First-principles data

Crystal; Space group; System; Theory; Remark; Result; measured
HfFeAl; Imma; -; DFT-r2SCAN; -; "plasma frequency 3.90 eV; rms Fermi velocity 4.13 ×10⁵ m/s; resistivity times mean free path 14.3 ×10⁻¹⁶ Ω m²; lowest plasma frequency 3.05 eV; highest plasma frequency 4.41 eV; resistivity times mean free path along best axis 11.5 ×10⁻¹⁶ Ω m²"; -
(001)-oriented tetragonal holmium pyrogermanate surface; -; -; DFT-r2SCAN; 4f levels left out; surface ionization energy 6.04 eV; -
HfTiNbGe; P4mm; -; MACE-MPA-0 (machine-learned potential); -; lowest optical phonon at the zone centre (negative if imaginary) 101.9 cm⁻¹; -
CaMnO3 (calcium manganite); Cmcm; -; DFT-HSE06; -; sizes of the largest moments within atomic spheres (Mn) 2.66 μB; CaMnO3 (perovskite, Pnma): ordered moment = 2.6 μB (for Mn, neutron diffraction)
K3InSi2O7; P63/mmc; -; DFT-r2SCAN; -; "electrons per atom (filled shells, Si 3p) 0.9; band centre from the valence band top (filled shells, Si 3p) -3.84 eV; electrons per atom (filled shells, O 2p) 5.2; band centre from the valence band top (filled shells, O 2p) -2.18 eV"; -
W2Ru4IrPt; C2; C2 site ordering; DFT-r2SCAN; -; volume 14.2 Å³/atom; -
HfSiO4; I41/amd; Hf vacancy, in the growth that favours it most; r²SCAN with HSE06 band edges; -; "formation energy with Fermi level at valence band top (charge +3) 9.48 eV; formation energy with Fermi level at valence band top (charge +2) 10.19 eV; formation energy with Fermi level at valence band top (charge -3) 15.42 eV; formation energy with Fermi level at valence band top (charge -4) 17.94 eV"; -
ScFeZn11; C2/m; -; DFT-r2SCAN; -; "field gradient Vzz (Sc) -1.51 ×10²¹ V/m²; field gradient's asymmetry (Sc) 0.57; quadrupole coupling size (Sc) 8.06 MHz; highest NQR line (Sc) 1.67 MHz; field gradient Vzz (Fe) -3.24 ×10²¹ V/m²; field gradient's asymmetry (Fe) 0.20"; -
FeGeO3 (iron metagermanate); C2/c; -; r²SCAN+U; -; net moment 0.00 μB/atom; -
chalcopyrite ZnSnP2; I-42d; +2% biaxial strain in the (001) plane, other dimensions held; DFT-PBEsol; -; "mean distance to the nearest neighbour 2.436 Å; shortest distance from Sn to its first shell of neighbours 2.545 Å; longest distance from Sn to its first shell of neighbours 2.545 Å"; -
TlFe2SnCl8; P1; -; DFT-HSE06; -; theoretical band gap 1.95 eV; -
YScSe3; R3; at 600 K; r²SCAN+rVV10; -; "lattice thermal conductivity within one 100 nm grain (a) 1.4 W/(m K); lattice thermal conductivity within one 100 nm grain (b) 1.4 W/(m K); lattice thermal conductivity within one 100 nm grain (c) 1.1 W/(m K)"; -
Pu4PI5; C2/m; -; r²SCAN+U; -; band centre from the Fermi level (filled shells, I 5p) -4.37 eV; -
Zr2BS MAX phase; -; -; DFT-r2SCAN; -; volume 16.6 Å³/atom; -
CoNiAs2; P-3m1; -; DFT-r2SCAN; -; "interband ε2 (3 eV) 7.7; interband ε2 (5 eV) 13"; -
YInO3 (yttrium indium oxide); Pnma; -; DFT-r2SCAN; -; hole mass (harmonic mean over directions) 1.191 m_e; -
CeNi5; P6/mmm; -; DFT-r2SCAN; -; "elastic constant (C11) 245 GPa; elastic constant (C12) 124 GPa; elastic constant (C13) 103 GPa; elastic constant (C33) 313 GPa; elastic constant (C44) 72.5 GPa"; -
GeCl4 (germanium tetrachloride); P21/c; -; r²SCAN+rVV10 shifted to the HSE06 gap; -; "refractive index at long wavelengths 1.71; electronic permittivity 2.94; refractive index at 589 nm 1.74; birefringence at long wavelengths 0.003; birefringence at 589 nm 0.004; Abbe number 42"; -
Ba2YGaTe5; Cmc21; barium vacancy, Wyckoff 4a (0, 0.13, 0.36), at the chemical potential limit that most favors the defect; r²SCAN+rVV10 with HSE06 band edges; further charges may be stable; formation energy with Fermi level in mid gap 1.75 eV; -
Zr2Co2Pt; P4/mbm; -; DFT-r2SCAN; -; "nearest neighbours (Co–Co) 2.32 Å; nearest neighbours (Zr–Co) 2.56 Å; nearest neighbours (Co–Pt) 2.74 Å"; -
(21-30)-oriented Rb2Na surface; P63/mmc; -; r²SCAN+rVV10; -; surface energy 0.10 J/m2; -
ZrNbSn; I4/mmm; -; DFT-r2SCAN; -; "quadrupole coupling size (Nb) 22.6 MHz; highest NQR line (Nb) 3.68 MHz; field gradient Vzz (Sn) -3.22 ×10²¹ V/m²; field gradient's asymmetry (Sn) 0.00"; -
germanium-III; -; -; DFT-PBEsol; -; bulk modulus 61 GPa; bulk modulus = 76 GPa (Ge-III, st12, pressure derivative fixed at 5, compression)
B3 aluminum arsenide; -; defect pair of a beryllium-on-aluminum substitution and an arsenic vacancy; DFT-HSE06; the host may rearrange around Be_Al–v_As(-2); binding energy (positive if they attract) (Be_Al(-1) + v_As(-1) → Be_Al–v_As(-2)) -0.20 eV; -
BaPdTe; I41md; N on Te's site, in the growth that favours it most; r²SCAN+rVV10 with HSE06 band edges; -; "formation energy with Fermi level at valence band top (charge +1) 2.95 eV; formation energy with Fermi level at valence band top (charge 0) 2.77 eV; formation energy with Fermi level at valence band top (charge -1) 3.42 eV"; -
B2 thallium bromide; -; -; HSE06+D3; -; "elastic constant C33 42.6 GPa; elastic constant C44 10.9 GPa; elastic constant C66 10.9 GPa"; C44 = 7.57 GPa (cubic, single crystal, 298 K)
LiZnAsO4; R3; -; DFT-r2SCAN; -; "electron density of states mass 0.46 m_e; effective density of conduction states at 300 K 7.7e+18 per cm³; distance to the next conduction band 1.94 eV; hole mass 9.2 m_e; hole density of states mass 6.8 m_e; effective density of valence states at 300 K 4.5e+20 per cm³"; -
Sr2Ag3Al4Sn; P-4m2; 119Sn Mössbauer spectrum; DFT-r2SCAN; -; "isomer shift against CaSnO3 or SnO2 (Sn) 1.90 mm/s; quadrupole splitting (Sn) 0.85 mm/s; field gradient Vzz (Sn) -10.2 ×10²¹ V/m²; field gradient's asymmetry (Sn) 0.00"; -
SrCaZr2O6; Cmmm; positive charge carriers (holes); HSE06 with spin–orbit coupling; -; "Seebeck coefficient at 300 K (doping 1e+18 per cm³) 605 μV/K; Seebeck coefficient at 300 K (doping 1e+19 per cm³) 409 μV/K; Seebeck coefficient at 300 K (doping 1e+20 per cm³) 227 μV/K; Seebeck coefficient at 300 K (doping 1e+21 per cm³) 99 μV/K"; -
TaPt5; P2/m; -; HSE12s; -; density of states within about 0.4 eV of the Fermi level 0.546 states/eV per atom; -
La2CoPN; P21/m; -; DFT-r2SCAN; -; "field gradient Vzz (N) -0.58 ×10²¹ V/m²; field gradient's asymmetry (N) 0.42; quadrupole coupling size (N) 0.285 MHz; highest NQR line (N) 0.243 MHz"; -
CrMo2Se2S4; R3m; -; r²SCAN+rVV10 shifted to the HSE06 gap; -; "refractive index at long wavelengths 3.99; electronic permittivity 15.9; refractive index at 589 nm 4.14; birefringence at long wavelengths 1.366; birefringence at 589 nm 1.148; onset of direct absorption at 1 per μm 0.79 eV"; -